DFT results

MgPbSe2 in No. 160 | PET-MAD-S 1.6 (machine-learned potential) | unit-cell volume (hexagonal axes) 386.1 Å³ | number of formula units Z 3 | volume per atom 32.17 Å³
Ba2ZnPuS5 in No. 36 | r²SCAN+rVV10 | unit-cell volume (36 atoms) 929.5 Å³ | volume per atom 25.82 Å³
GaAlN2 in No. 59 | PBEsol | unit-cell volume 70.77 Å³ | number of formula units Z 2 | volume per atom 8.847 Å³
KHBr2 in No. 140 | PBEsol | unit-cell volume (Z = 4) 434.2 Å³
Ag | PET-OMAD-S (machine-learned potential) | unit-cell volume 66.40 Å³ | number of atoms in the cell 4 | volume per atom 16.60 Å³
Cs2RbIrCl6 in No. 225 | HSE06 | unit-cell volume (Z = 4) 1301 Å³
NaCu2PSe3S in No. 8 | r2SCAN | unit-cell volume (Z = 2) 342.0 Å³ | volume per atom 21.38 Å³
BaSc2HfO6 in No. 26 | MACE-MPA-0 (machine-learned potential) | unit-cell volume (20 atoms) 259.9 Å³
ZrTi3C4 in No. 221 | r2SCAN | unit-cell volume 87.59 Å³ | number of formula units Z 1
KCu3O4 in No. 223 | r²SCAN+U+rVV10 | unit-cell volume 174.2 Å³ | number of formula units Z 2
Sr2PbCdCl8 in P2/m | r²SCAN+rVV10 | unit-cell volume (Z = 1) 356.6 Å³
Ta2PdTe7 in No. 12 | r²SCAN+rVV10 | unit-cell volume (40 atoms) 1107 Å³
Sr2Au4ZnGaIn2 in No. 21 | HSE06 | unit-cell volume 471.1 Å³ | number of atoms in the cell 20
Hf3GaN in No. 221 | r2SCAN | unit-cell volume (Z = 1) 83.85 Å³
RbLaS2 in No. 166 | r2SCAN | unit-cell volume (hexagonal axes, 12 atoms) 370.7 Å³ | volume per atom 30.90 Å³
Zr21S8 in No. 87 | r2SCAN | unit-cell volume 1148 Å³ | number of formula units Z 2